Calculated properties

At the PBE+D3(BJ) level, HfPtS2Se2 [P2/m, no. 10] shows a unit cell volume of 128.8 Å³, a number of atoms in the cell of 6 and a volume per atom of 21.47 Å³.
At the SevenNet-l3i5 (machine-learned potential) level, YAu2InAl [P4/nmm, no. 129] shows a unit cell volume of 215.2 Å³ and a number of atoms in the cell of 10.
At the vdW-DF2 level, wurtzite LiBr [P6_3mc, no. 186] shows a cell volume V of 107.8 Å³ and a number of atoms in the cell of 4.
At the HISS level, TiNb2Pb [P4_2/mmc, no. 131] shows a unit-cell volume of 150.1 Å³, a number of atoms in the cell of 8 and a volume per atom of 18.76 Å³.
At the DFT-LDA level, SiGe8C [R3m] shows a volume of the conventional unit cell (hexagonal axes, Z = 3) of 605.0 Å³.
According to GGA-PBEsol, Ti4C [I4_1/amd, no. 141] has a volume of the conventional unit cell of 279.1 Å³, a number of formula units Z of 4 and a volume per atom of 13.96 Å³.
According to GGA-PBEsol, ZnInAlS4 [I-4, no. 82] has a volume of the conventional unit cell (Z = 2) of 304.4 Å³.
At the r²SCAN+rVV10 level, In2S5 [C2/m, no. 12] shows a unit cell volume of 330.0 Å³ and a number of atoms in the cell of 14.
According to GFN1-xTB (tight binding), HfTi3O8 [P1] has a cell volume V of 131.7 Å³ and a number of atoms in the cell of 12.
At the HSE06 hybrid DFT level, BaSrIrNiO6 [F-43m, no. 216] shows a unit cell volume of 502.1 Å³ and a number of atoms in the cell of 40.
According to PET-OMAD-S (machine-learned potential), Au2In3Sb [R3m] has a unit cell volume (hexagonal axes, Z = 3) of 430.9 Å³.
According to r²SCAN+U, BaFeO3 [Cm] has a volume of the conventional unit cell of 402.3 Å³ and a number of atoms in the cell of 30.
At the PBE+U level, K2NiF5 [C2/m, no. 12] shows a unit cell volume (Z = 4) of 489.6 Å³.
According to vdW-DF2, rutile GeO2 [P4_2/mnm, no. 136] has a cell volume V of 61.92 Å³, a number of formula units Z of 2 and a volume per atom of 10.32 Å³.
According to r2SCAN meta-GGA, ZnGaNO [Pmc2_1, no. 26] has a unit cell volume (Z = 2) of 93.74 Å³ and a volume per atom of 11.72 Å³.
At the r²SCAN+U level, CsMo(SO4)2 [P-3, no. 147] shows a volume of the conventional unit cell (Z = 1) of 190.9 Å³.
At the WC level, BaTiSe3 [Amm2, no. 38] shows a unit-cell volume of 252.5 Å³ and a number of atoms in the cell of 10.
At the GGA-PBEsol level, FrKAg2Te2 [P-3m1, no. 164] shows a unit-cell volume (Z = 1) of 203.4 Å³.
At the DFT-LDA level, W4S2Se5Te [P3m1, no. 156] shows a volume of the unit cell (12 atoms) of 233.7 Å³.
At the r2SCAN meta-GGA level, KNa2Ag2Cl5 [Immm] shows a unit cell volume of 465.2 Å³ and a number of formula units Z of 2.
According to r2SCAN meta-GGA, CrFe2Co2B5 [P2_1/m, no. 11] has a conventional cell volume of 159.0 Å³, a number of atoms in the cell of 20 and a volume per atom of 7.950 Å³.
At the r2SCAN meta-GGA level, Tl2Cr2US6 [C2/m] shows a volume of the conventional unit cell (22 atoms) of 529.5 Å³.
According to HSE06 hybrid DFT, CaAg2O4 [I4_1/a, no. 88] has a volume of the conventional unit cell (28 atoms) of 355.6 Å³.
At the r²SCAN+rVV10 level, SrPdBi [P-6m2, no. 187] shows a conventional cell volume (3 atoms) of 82.14 Å³.
At the r2SCAN meta-GGA level, NaYS2 [R-3m] shows a unit-cell volume (hexagonal axes, 12 atoms) of 271.9 Å³.
According to SG4, LaCuGa3 [Fmm2] has a cell volume V of 371.6 Å³ and a number of atoms in the cell of 20.
At the r2SCAN meta-GGA level, Ag4Zn3 [I4/mmm, no. 139] shows a unit cell volume of 221.9 Å³ and a number of atoms in the cell of 14.
According to r2SCAN meta-GGA, UHTe [P4/nmm, no. 129] has a unit-cell volume of 124.5 Å³, a number of atoms in the cell of 6 and a volume per atom of 20.75 Å³.
According to MACE-MPA-0 (machine-learned potential), ZrTi3O8 [Cmmm, no. 65] has a cell volume of 271.7 Å³ and a number of formula units Z of 2.
According to r²SCAN+U, AgMnIrCl6 [P-31c, no. 163] has a cell volume V of 407.3 Å³, a number of atoms in the cell of 18 and a volume per atom of 22.63 Å³.
According to SevenNet-l3i5 (machine-learned potential), Hf2MoVN2 [Pm, no. 6] has a unit cell volume of 79.60 Å³ and a number of formula units Z of 1.
According to r²SCAN+rVV10, CaIn7N2 [P-3m1, no. 164] has a unit cell volume (Z = 1) of 213.2 Å³.